{"compound": "hexagonal SrCuAs", "space_group": "P63/mmc", "method": "PET-OMat-S (machine-learned potential)", "unit cell volume (Z = 2) [Å³]": 136.6}
{"compound": "orthorhombic ZrW2TaSi8", "space_group": "C222", "method": "PET-OMat-S (machine-learned potential)", "cell volume V [Å³]": 349.9, "number of atoms in the cell": 24}
{"compound": "tetragonal TeMoO6", "space_group": "P4/mmm", "method": "PET-MAD-S 1.6 (machine-learned potential)", "cell volume V [Å³]": 108.8, "number of formula units Z": 1}
{"compound": "trigonal Ba5P2F4", "space_group": "P3m1", "method": "DFT (r2SCAN)", "unit-cell volume (11 atoms) [Å³]": 293.7}
{"compound": "Ni3Sn-type Sc3In", "method": "DFT-LDA", "cell volume (Z = 2) [Å³]": 170.9}
{"compound": "PbTiO2S", "space_group": "P4/mmm", "method": "RPBE", "unit cell volume (Z = 1) [Å³]": 81.02}
{"compound": "monoclinic Ca4LaO(BO3)3", "space_group": "Cm", "method": "AM05", "volume of the unit cell [Å³]": 463.0, "number of atoms in the cell": 36, "volume per atom [Å³]": 12.86}
{"compound": "CaGaGeH", "space_group": "P3m1", "method": "revPBE+D3(BJ)", "unit cell volume (4 atoms) [Å³]": 67.25}
{"compound": "monoclinic AlB5Sb5As", "space_group": "Pm", "method": "DFT-LDA", "conventional cell volume (Z = 1) [Å³]": 218.3, "volume per atom [Å³]": 18.19}
{"compound": "L12 Au3Ag", "space_group": "Pm-3m", "method": "PET-OMat-S (machine-learned potential)", "unit cell volume [Å³]": 71.51, "number of atoms in the cell": 4}
{"compound": "Cu3Ti2TaO8", "space_group": "C2/m", "method": "DFT (r2SCAN)", "volume of the conventional unit cell (28 atoms) [Å³]": 355.0}
{"compound": "monoclinic MnOF", "space_group": "P21/c", "method": "r2SCAN+rVV10", "volume of the unit cell (12 atoms) [Å³]": 133.6}
{"compound": "monoclinic CaLaZnSbO6", "space_group": "Cm", "method": "DFT (r2SCAN)", "cell volume V (Z = 2) [Å³]": 249.0}
{"compound": "monoclinic Ba2MnO3", "space_group": "C2/c", "method": "hybrid DFT (HSE06)", "volume of the unit cell (48 atoms) [Å³]": 853.4}
{"compound": "ScAu2Zn", "space_group": "P4/mmm", "method": "MACE-MPA-0 (machine-learned potential)", "cell volume (Z = 1) [Å³]": 70.96}
{"compound": "HfTiO4", "space_group": "I41/a", "method": "r2SCAN+SOC", "unit-cell volume (24 atoms) [Å³]": 254.5, "volume per atom [Å³]": 10.61}
{"compound": "TiO2", "space_group": "P42/nmc", "method": "r2SCAN+rVV10", "conventional cell volume (6 atoms) [Å³]": 58.31}
{"compound": "tetragonal HfTaTe", "space_group": "P4/nmm", "method": "r2SCAN+rVV10", "unit-cell volume (Z = 2) [Å³]": 137.3, "volume per atom [Å³]": 22.89}
{"compound": "monoclinic MgZn2CdS2Se2", "space_group": "Pm", "method": "PBEsol+D3(BJ)", "unit-cell volume [Å³]": 178.0, "number of atoms in the cell": 8}
{"compound": "orthorhombic K2Hg3Ge2Se8", "space_group": "Aea2", "method": "DFT (r2SCAN)", "unit-cell volume [Å³]": 1799, "number of formula units Z": 4}
{"compound": "rhombohedral Sc2S2Se", "space_group": "R-3m", "method": "vdW-DF3-opt2", "cell volume V (hexagonal axes, Z = 3) [Å³]": 331.1, "volume per atom [Å³]": 22.07}
{"compound": "monoclinic Cs4Cr3Br2Cl10", "space_group": "Cm", "method": "DFT (r2SCAN)", "unit cell volume [Å³]": 1102, "number of atoms in the cell": 38}
{"compound": "orthorhombic Ga5SbAs2Se3", "space_group": "Pmm2", "method": "hybrid DFT (HSE06)", "conventional cell volume (Z = 1) [Å³]": 279.7, "volume per atom [Å³]": 25.43}
{"compound": "monoclinic YPTe", "space_group": "P21/m", "method": "DFT (r2SCAN)", "unit cell volume (Z = 2) [Å³]": 147.4}